r²SCAN+U run on triclinic BaCrP2O7 (space group P-1, triclinic) finished: net magnetic moment = 0.00 μB per formula unit
BEEF-vdW run on rhombohedral Zr2Mo2CrC5 (space group R3m, rhombohedral) (remark: another spin order may be lower) finished: net magnetic moment = 1.95 μB per formula unit
MN15-L run on tetragonal LaCr2Ge2C (space group P4/mmm, tetragonal) (remark: another spin order may be lower) finished: net magnetic moment = 4.63 μB per formula unit
r²SCAN+U run on monoclinic LiMoO2 (space group C2/m, monoclinic) finished: net magnetic moment = 0.00 μB per formula unit
SOGGA run on monoclinic Pd2NiF8 (space group C2/m, monoclinic) (remark: not the ground state; doubtful) finished: net magnetic moment = 2.12 μB per formula unit
r2SCAN run on hexagonal LiLaGe (space group P-62m, hexagonal) finished: net magnetic moment = 0.00 μB per formula unit
r²SCAN+U run on triclinic Fe2MoO6 (space group P-1, triclinic) finished: net magnetic moment = 0.00 μB per formula unit
HSEsol run on columbite-type CdV2O6 finished: net magnetic moment = 0.00 μB per formula unit
vdW-DF3-opt2 run on cubic KIrCdH6 (space group F-43m, cubic) finished: net magnetic moment = 0.00 μB per formula unit
r²SCAN+D4 run on LiGeSeS (space group P1) finished: net magnetic moment = 0.00 μB per formula unit
r2SCAN run on cubic AuInCr4S8 (space group F-43m, cubic) finished: net magnetic moment = 12.00 μB per formula unit
r²SCAN+rVV10 run on In2Te5(I) (space group Cc) finished: net magnetic moment = 0.00 μB per formula unit
r²SCAN+rVV10 run on monoclinic Pb17BiTi6O36 (space group Pm, monoclinic) finished: net magnetic moment = 0.00 μB per formula unit
r2SCAN run on Pd(IO3)2 (space group P-1) finished: net magnetic moment = 0.00 μB per formula unit
HSE06 run on monoclinic RaGeSi5N8 (space group Cm, monoclinic) finished: net magnetic moment = 0.00 μB per formula unit
r²SCAN+rVV10 run on TeOF2 (space group P212121) finished: net magnetic moment = 0.00 μB per formula unit
PBE+U run on monoclinic K3Mn2SbO6 (space group C2/m, monoclinic) finished: net magnetic moment = 0.00 μB per formula unit
r2SCAN run on orthorhombic LuRhGe (space group Pnma, orthorhombic) finished: net magnetic moment = 0.00 μB per formula unit
r²SCAN+rVV10 run on orthorhombic WRuCoPt (space group Pmmm, orthorhombic) (remark: another spin order may be lower) finished: net magnetic moment = 1.25 μB per formula unit
PBE run on orthorhombic MnGe3S2Se2 (space group Imm2, orthorhombic) (remark: another spin order may be lower) finished: net magnetic moment = 5.00 μB per formula unit
r²SCAN+rVV10 run on monoclinic K2PdSe2 (space group C2/m, monoclinic) finished: net magnetic moment = 0.00 μB per formula unit
r2SCAN run on tetragonal NbW9 (space group P4/mmm, tetragonal) finished: net magnetic moment = 0.00 μB per formula unit
WC run on hexagonal Mn5Ga3 (space group P63/mcm, hexagonal) finished: net magnetic moment = 14.45 μB per formula unit
r²SCAN+U run on monoclinic TaWO5 (space group C2/c, monoclinic) finished: net magnetic moment = 0.00 μB per formula unit